Simulation summary

CdS on −1.5%-strained Ga3InAs3Sb (cation first); PBEsol; size of the barrier's strain 0.578 %